Simulation summary

DFT (r2SCAN) gives ScZrTiAl₃ (space group R3̄m, No. 166) a unit cell volume (hexagonal axes, 36 atoms) of 670.7 Å³.
DFT-LDA gives Pb₂SSe₂Te (space group P3m1, No. 156) (remark: doubtful: this method may have relaxed the cell to another structure than the given one) a unit cell volume of 157.8 Å³ and a number of formula units Z of 1.
DFT (PBEsol) predicts that In₃GaSbBi₃ (space group Pmm2, No. 25) has a unit cell volume of 222.7 Å³ and a number of formula units Z of 1.
DFT (r2SCAN) predicts that GeTcO₄ (space group P2/c, No. 13) has a unit cell volume (Z = 2) of 120.6 Å³.
r2SCAN+rVV10 predicts that Hf₂Te₅ (space group P3̄m1, No. 164) has a unit cell volume of 657.7 Å³, a number of formula units Z of 3 and a volume per atom of 31.32 Å³.
DFT-LDA gives B1 PbTe a unit cell volume of 258.0 Å³ and a number of formula units Z of 4.
hybrid DFT (HSE06) predicts that SbSiTe₃ (space group P3̄1m, No. 162) has a unit cell volume (10 atoms) of 347.4 Å³ and a volume per atom of 34.74 Å³.
rev-vdW-DF2 predicts that Sc₂CuGeO₅ (space group P3m1, No. 156) has a unit cell volume of 108.8 Å³ and a number of atoms in the cell of 9.
PET-MAD-S 1.6 (machine-learned potential) gives Na₄BaN₂ (space group I4₁/amd, No. 141) a unit cell volume (Z = 4) of 604.4 Å³.
r2SCAN+D3(BJ) predicts that rock-salt CdO has a unit cell volume (Z = 4) of 103.0 Å³.
DFT (r2SCAN) gives KCuIr2O6 (space group P-31m) a unit cell volume of 152.1 Å³ and a number of atoms in the cell of 10.
DFT (r2SCAN) predicts that Ta₂WVC₄ (space group Cmmm, No. 65) has a unit cell volume (16 atoms) of 167.3 Å³.
DFT (r2SCAN) gives Mn₁₂P₂₃S (space group P1, No. 1) a unit cell volume of 490.7 Å³ and a number of atoms in the cell of 36.
PET-OMAD-S (machine-learned potential) gives Ge₂SiC (space group Cm, No. 8) a unit cell volume (Z = 4) of 277.0 Å³.
r2SCANh predicts that AgTaO3 (space group R-3c) has a unit cell volume (hexagonal axes) of 361.8 Å³ and a number of formula units Z of 6.
DFT (r2SCAN) predicts that Ti8ZnC4 (space group I4/m) has a unit cell volume (26 atoms) of 348.4 Å³ and a volume per atom of 13.40 Å³.
PBE+U gives Ba2NiSeO6 (space group Fm-3m) a unit cell volume of 517.6 Å³ and a number of atoms in the cell of 40.
r2SCAN+U predicts that RbFeCl₃ (space group C2/c, No. 15) has a unit cell volume of 526.2 Å³ and a number of formula units Z of 4.
r2SCAN+rVV10 predicts that Rb₄HCl₂F (space group P2/m, No. 10) has a unit cell volume of 232.0 Å³ and a number of formula units Z of 1.
DFT (r2SCAN) gives CuGa2Si2As5 (space group C2) a unit cell volume (20 atoms) of 428.0 Å³.
PET-OMAD-S (machine-learned potential) predicts that AlSb (space group I4̄m2, No. 119) has a unit cell volume (Z = 2) of 90.57 Å³.
MACE-MPA-0 (machine-learned potential) predicts that Pb3Zn3S5Se (space group P3m1) has a unit cell volume of 327.7 Å³ and a number of formula units Z of 1.
DFT (r2SCAN) gives TiV3Si2C6 (space group P3m1) a unit cell volume (Z = 1) of 136.1 Å³.
DFT (r2SCAN) gives TaPt4 (space group I4/m) a unit cell volume of 155.8 Å³ and a number of atoms in the cell of 10.
BEEF-vdW predicts that Ti₂PtN (space group R3̄m, No. 166) has a unit cell volume (hexagonal axes, Z = 3) of 155.3 Å³.
DFT (r2SCAN) predicts that fcc Pt has a unit cell volume of 61.66 Å³, a number of atoms in the cell of 4 and a volume per atom of 15.41 Å³.
rVV10 gives Bi₂Se₂ICl (space group Cm, No. 8) a unit cell volume of 802.4 Å³ and a number of formula units Z of 4.
r2SCAN+rVV10 gives K2BeSe2 (space group Ibam) a unit cell volume (20 atoms) of 523.4 Å³.
DFT (r2SCAN) predicts that CrCo₂B₄ (space group Immm, No. 71) has a unit cell volume of 105.8 Å³ and a number of atoms in the cell of 14.
BLYP gives Ca₂MgS₃ (space group P3̄m1, No. 164) a unit cell volume (6 atoms) of 133.4 Å³.
MACE-MPA-0 (machine-learned potential) gives In₄BAs₂PSb₂ (space group Cm, No. 8) a unit cell volume of 555.5 Å³ and a number of atoms in the cell of 20.
DFT (r2SCAN) predicts that ScInO (space group R3̄m, No. 166) has a unit cell volume (hexagonal axes) of 316.6 Å³, a number of atoms in the cell of 18 and a volume per atom of 17.59 Å³.